DFT results

crystal; symmetry; case; theory; remark; result
PtZnO3; Cmmm; -; DFT-PBEsol; -; median energy of the optical transitions 4.766 eV
GaAgSO; P1; P1 ordered phase, 60% dissimilar pairs; B1WC; doubtful: a label or description may not fit the structure that was computed; median energy of the optical transitions 7.225 eV
WV2HfO10; P4; external pressure of 10 GPa; DFT-PBEsol; -; median energy of the optical transitions 5.546 eV
Sn2Pb2STe3; P4mm; -; v2-sregTM; -; median energy of the optical transitions 2.032 eV
CdZnMg2O4; P1; ordered P1 structure; DFT-HSE06; -; median energy of the optical transitions 10.66 eV
scheelite VLuO4; -; under uniaxial strain of +2% in the [110] direction; DFT-PBEsol; -; "median energy of the optical transitions 6.532 eV; energy relative to the unstrained cell 2.055 meV/atom; uniaxial stress, positive in tension 3.054 GPa"
Mg2PbCl6; P-31m; under +1.12% shear between [1-100] and [11-20]; BEEF-vdW; -; "median energy of the optical transitions 9.009 eV; energy relative to the unstrained cell 0.162 meV/atom; shear stress 0.181 GPa"
K6OSe2; P-3m1; under +1.5% shear between [1-100] and [0001]; DFT-PBEsol; -; "median energy of the optical transitions 5.378 eV; energy relative to the unstrained cell 0.252 meV/atom; shear stress 0.192 GPa"
In2CrO6; I-42m; -; DFT-PBEsol; -; median energy of the optical transitions 5.198 eV
AuCuRb2C4; P4/mmm; superlattice period 1 + 1; HSE06+BSE; doubtful: differences from other cells or methods may come from unequal k-meshes, smearings or other settings; median energy of the optical transitions 3.745 eV
double perovskite WCa3O6; -; under uniaxial strain of +2.4% in the [100] direction; DFT-r2SCAN; -; "median energy of the optical transitions 8.293 eV; energy relative to the unstrained cell 3.653 meV/atom; uniaxial stress, positive in tension 4.003 GPa"
ReRb3O4; Imm2; under uniaxial strain of +2.4% in the [001] direction, other dimensions fixed; DFT-PBEsol; -; "median energy of the optical transitions 6.597 eV; energy relative to the unstrained cell 0.892 meV/atom; uniaxial stress, positive in tension 0.677 GPa"